| compound | space group | method | result |
|---|---|---|---|
| tetragonal Ba5Au2Sb | I4/mcm | hybrid DFT (HSE06) | calculated E_gap 0.00 eV |
| tetragonal Mg3ZnSe4 | P4/mmm | DFT (PBEsol) | E_form -1.04 eV/atom |